According to rev-vdW-DF2, β-AlH4Li has a total magnetic moment of 0.00 μB/formula unit. According to DFT (PBEsol), orthorhombic AuCoIn2 (Cmmm) (remark: doubtful; another spin order may be lower) has a total magnetic moment of 0.74 μB/formula unit. According to r2SCAN meta-GGA, tetragonal As4Li3Mn4 (P-42m) has a total magnetic moment of 0.00 μB/formula unit. At the r2SCAN meta-GGA level, CdI2-type Cl2V (remark: not the ground state) shows a total magnetic moment of 3.0 μB/formula unit. At the r2SCAN meta-GGA level, monoclinic Li2MnN4Sr2 (Cc) shows a total magnetic moment of 1.00 μB/formula unit. According to r2SCAN meta-GGA, rhombohedral Cl12Sc7 (R3) has a total magnetic moment of 0.00 μB/formula unit. At the r2SCAN meta-GGA level, Ra2AmReO6 (Fm-3m) shows a total magnetic moment of 0.00 μB/formula unit. According to r2SCAN+rVV10, tetragonal NaPSr (P4/nmm) has a total magnetic moment of 0.00 μB/formula unit. According to BEEF-vdW, tetragonal AgCoRu (I4mm) (remark: another spin order may be lower) has a total magnetic moment of 1.32 μB/formula unit. According to r2SCAN+U, rhombohedral NiO24P6Ti3V2 (R3) has a total magnetic moment of 8.00 μB/formula unit. According to HSEsol, tetragonal EuFe2P2 (I4/mmm) (remark: other calculations of this phase find no net moment) has a total magnetic moment of 6.83 μB/formula unit. At the r2SCAN+rVV10 level, Tl4Si2Te5Se (P-1) shows a total magnetic moment of 0.00 μB/formula unit. At the r2SCAN meta-GGA level, hexagonal CsNi3Se4 (P6/mmm) shows a total magnetic moment of 0.00 μB/formula unit. According to r2SCAN meta-GGA, triclinic Cu3Na5O16P4 (P-1) has a total magnetic moment of 2.00 μB/formula unit. At the DFT (PBEsol) level, orthorhombic O7PdPr2Sn (Imma) (remark: 4f moments left out) shows a total magnetic moment of 0.00 μB/formula unit. At the DFT (PBE) level, cubic AlS8V4 (F-43m) shows a total magnetic moment of 1.00 μB/formula unit. At the r2SCANh level, AlB15As8P8 (C2) shows a total magnetic moment of 0.00 μB/formula unit. At the DFT-LDA level, trigonal CoO4P (P3121) (remark: other calculations of this phase find no net moment) shows a total magnetic moment of 4.00 μB/formula unit. At the r2SCAN meta-GGA level, orthorhombic Co5Fe2Hf2 (Fmmm) shows a total magnetic moment of 11.41 μB/formula unit. At the DFT-LDA level, tetragonal GdNiO2 (P4/mmm) (remark: another spin order may be lower) shows a total magnetic moment of 6.96 μB/formula unit. According to r2SCAN+U, triclinic NbO4Ti (P-1) has a total magnetic moment of 0.00 μB/formula unit. According to LAK, cubic CoIrSc2 (Fm-3m) has a total magnetic moment of 0.19 μB/formula unit. At the r2SCAN+rVV10 level, cubic vacancy-ordered double perovskite I6Rb2Sn shows a total magnetic moment of 0.00 μB/formula unit. At the WC level, cubic Fe3Ta (Fm-3m) shows a total magnetic moment of 4.98 μB/formula unit.